Calculated properties

At the r²SCAN+rVV10 level, Zn2TeS [P-4m2] shows a volume of the conventional unit cell of 94.00 Å³ and a number of formula units Z of 1.

At the SevenNet-l3i5 (machine-learned potential) level, the Sc-Au compound ScAu2 [I4/mmm, No. 139] shows a volume of the conventional unit cell of 112.9 Å³ and a number of formula units Z of 2.

According to r²SCAN+SOC, hafnium niobium nitride (Hf3NbN4) [P-6m2, No. 187] has a volume of the conventional unit cell (8 atoms) of 90.77 Å³.

At the r²SCAN+rVV10 level, AcRu2As2 [I4/mmm] shows a volume of the conventional unit cell (Z = 2) of 199.2 Å³.

At the HSE06+D3 level, strontium indium oxide (SrIn2O4) [R-3m, No. 166] shows a volume of the conventional unit cell (hexagonal axes) of 330.2 Å³, a number of formula units Z of 3 and a volume per atom of 15.72 Å³.

At the DFT-PBEsol level, Mo2N [R-3m] shows a volume of the conventional unit cell (hexagonal axes, Z = 3) of 105.9 Å³ and a volume per atom of 11.76 Å³.

According to MACE-MPA-0+D3(BJ) (machine-learned potential), BiSbTe3 [R3m] has a volume of the conventional unit cell (hexagonal axes) of 490.9 Å³, a number of formula units Z of 3 and a volume per atom of 32.73 Å³.

At the r²SCAN+rVV10 level, lanthanum yttrium selenide (LaYSe2) [R-3m, No. 166] shows a volume of the conventional unit cell (hexagonal axes) of 309.2 Å³ and a number of atoms in the cell of 12.

At the MACE-MPA-0 (machine-learned potential) level, SnSiO4 [P21] shows a volume of the conventional unit cell of 225.0 Å³ and a number of atoms in the cell of 12.

At the DFT-r2SCAN level, copper chromium chloride (CuCrCl4) [P4/mmm, No. 123] shows a volume of the conventional unit cell of 196.4 Å³ and a number of atoms in the cell of 6.

At the TM level, hcp Fe [P63/mmc] shows a volume of the conventional unit cell of 19.79 Å³ and a number of atoms in the cell of 2.

At the DFT-r2SCAN level, the Mg-Zn-In compound Mg6ZnIn2 [P-62m, No. 189] shows a volume of the conventional unit cell of 192.9 Å³, a number of atoms in the cell of 9 and a volume per atom of 21.43 Å³.